First-principles data

## Sr2MgAg2Zn (No. 72)
DFT (r2SCAN) results
Ag 4d orbital occupancy per atom: 9.9
silver 4d band centre (filled states only, Fermi level at zero): -5.12 eV
Zn 3d orbital occupancy per atom: 10
zinc 3d band centre (filled states only, Fermi level at zero): -7.45 eV